Simulation summary

Compound & Symmetry & Case & Functional & Vacuum work function [eV] \\
\hline
MoNi$_{2}$Al intermetallic & No. 123 & (110)-oriented surface, 3.8 Å film & WC & 4.2 \\
NbCu$_{2}$ intermetallic & No. 139 & (100)-oriented surface, 6.8 Å film & HSE06 & 4.2 \\